Simulation summary

Formula & Space group & System & Method & Remark & Result \\
\hline
ZrHfO4 & #7 & tungsten–gallium defect pair (W_Hf–Ga_Hf), compositionally ordered alloy & HSE06 & some electrons of Ga_Hf–W_Hf(-7) may be the host's own; Ga_Hf–W_Hf(-7) may not be converged; the host may rearrange around Ga_Hf–W_Hf(-7); a level of Ga_Hf–W_Hf may be missing & net spin moment (charge -7) 0 μB \\
zinc-blende GaAs & F-43m & B on Ga's site next to O on As's site & HSE06 & - & net spin moment (charge +1) 0 μB; net spin moment (charge -1) 0 μB \\
beta-Ga2O3 & C2/m & interstitial O & HSE06 & - & net spin moment (charge +1) 1 μB; net spin moment (charge 0) 0 μB; net spin moment (charge -2) 0 μB \\
Ge-I & - & hydrogen–gallium defect pair (H_i–Ga_Ge) & HSE06 & - & net spin moment (charge 0) 0 μB \\
cubic BAs & - & vacancy–beryllium defect pair (V_As–Be_B) & HSE06 & Be_B–v_As(-1) can rearrange into a lower defect; Be_B–v_As can rearrange into a lower defect & net spin moment (charge -1) 1 μB \\
diamond cubic Si & - & silicon–aluminum defect pair (Si_i–Al_Si) & HSE06 & Al_Si–Si_i(+1) has rearranged away from the named sites & net spin moment (charge +1) 0 μB \\
wurtzite GaN & P63mc & C on N's site next to Li on Ga's site & HSE06 & C_N–Li_Ga(+5) can rearrange into a lower defect; C_N–Li_Ga(+5) may not be converged; C_N–Li_Ga can rearrange into a lower defect & net spin moment (charge +5) 0 μB \\
α-SnO & #129 & indium–fluorine defect pair (In_Sn–F_O) & HSE06 & - & net spin moment (charge 0) 0 μB \\
zinc-blende GaP & F-43m & Zn on Ga's site next to a vacancy of Ga & HSE06 & Zn_Ga–v_Ga can rearrange into a lower defect & net spin moment (charge -3) 1 μB; net spin moment (charge -4) 0 μB \\
4H-SiC & - & silicon–germanium defect pair (Si_C–Ge_Si) & HSE06 & Ge_Si–Si_C(0) can rearrange into a lower defect & net spin moment (charge 0) 0 μB \\
cubic Y2O3 & - & zinc incorporated on the yttrium sublattice & HSE06 & the host may rearrange around Zn_Y(+2); another spin is within 0.1 eV & net spin moment (charge +2) 3 μB \\
low quartz (SiO2) & - & boron–arsenic defect pair (B_Si–As_Si) & HSE06 & - & net spin moment (charge +1) 1 μB; net spin moment (charge 0) 0 μB \\
diamond (C) & - & aluminum–aluminum defect pair (Al_C–Al_C) & HSE06 & - & net spin moment (charge +1) 1 μB; net spin moment (charge 0) 0 μB; net spin moment (charge -1) 1 μB; net spin moment (charge -2) 0 μB \\
2H-MoS2 & P63/mmc & Ti on Mo's site next to a vacancy of Mo & HSE06 & another spin is within 0.1 eV & net spin moment (charge 0) 0 μB; net spin moment (charge -2) 0 μB \\
monoclinic ZnGaInO4 & #10 & vacancy–tin defect pair (V_Ga–Sn_In), compositionally ordered alloy & HSE06 & Sn_In–v_Ga(+3) can rearrange into a lower defect; the host may rearrange around Sn_In–v_Ga(+3); another spin is within 0.1 eV & net spin moment (charge +3) 3 μB \\
zircon-type HfSiO4 & - & phosphorus–boron defect pair (P_Si–B_Si) & HSE06 & some electrons of B_Si–P_Si(-4) may be the host's own; B_Si–P_Si(-4) may not be converged & net spin moment (charge -4) 0 μB \\
cubic Sc2O3 & - & oxygen divacancy (V_O–V_O) & HSE06 & - & net spin moment (charge +4) 0 μB; net spin moment (charge +3) 1 μB; net spin moment (charge +2) 0 μB; net spin moment (charge +1) 1 μB; net spin moment (charge 0) 0 μB; net spin moment (charge -1) 1 μB \\